First-principles data

NbSiSe (space group P4/nmm) by r²SCAN+rVV10 => formation energy -0.76 eV/atom
CuAu(101)/Al-terminated LiAlO2(101) by r²SCAN+rVV10 (remark: this method failed a lab check: a work of adhesion's change between two substrates) => work of separation 1.28 J/m², work of adhesion (at most twice the metal's surface energy) 1.28 J/m², contact angle 95.3 degrees
GaPdRu2Sc4 (space group R-3m) by r²SCAN => unscreened plasma energy of free electrons 3.89 eV, least unscreened plasma energy over polarisations 3.75 eV, lowest plasmon 13.19 eV, sunlight absorbed by an opaque piece 42 %, daylight through a 10 nm film 33 %, width of hyperbolic range 0.00 eV
CoCdF6 (space group R-3) by r²SCAN+U => elastic constant (C11) 55.6 GPa, elastic constant (C12) 8.6 GPa, elastic constant (C13) 29.0 GPa, elastic constant (C33) 74.9 GPa, elastic constant (C44) 36.4 GPa, elastic constant (C14) -16.1 GPa
MoTaTiO6 (space group P-31c) by HSE => theoretical band gap 2.41 eV
AlGaAs (Al content 43.75%)/GaAsSb (Sb content 18.75%), coherently strained to (110)-oriented In0.5625Ga0.4375P by HSE06 + SOC => electron barrier from the first layer into the second -0.301 eV, hole barrier from the first layer into the second -0.514 eV, theoretical first layer's gap 1.815 eV, theoretical second layer's gap 1.000 eV
TiCo4Ga (space group F-43m) by DFT-LDA (remark: doubtful) => volume 11.2 Å³/atom
Ga4Pd3RhLa2 (space group P-4m2) by r²SCAN => colour CIELAB (L*) 80, colour CIELAB (a*) -2, colour CIELAB (b*) 10, colour CIELAB (C*) 10
Sn2YSe4 (space group Cmcm) by r²SCAN+rVV10 => mean Bader charge (Y) 1.94 e, mean Bader charge (Sn) 1.06 e, mean Bader charge (Se) -1.02 e
Be8OsMo3 (space group P3m1), 189Os Mössbauer spectroscopy by r²SCAN => isomer shift against a source of ¹⁸⁹Ir (Os) -0.41 mm/s
InLaGe2 (space group P42mc) by r²SCAN => elastic constant (C11) 97.6 GPa, elastic constant (C12) 48.3 GPa, elastic constant (C13) 47.1 GPa, elastic constant (C33) 69.4 GPa, elastic constant (C44) 24.6 GPa, elastic constant (C66) 39.0 GPa
TiLaGe (space group P4/nmm) by r²SCAN => electrons per atom (filled shells, La 5d) 2.2, band centre from the Fermi level (filled shells, La 5d) -1.61 eV, electrons per atom (filled shells, La 4f) 0.1, band centre from the Fermi level (filled shells, La 4f) -1.22 eV, electrons per atom (filled shells, Ti 3d) 2.8, band centre from the Fermi level (filled shells, Ti 3d) -1.26 eV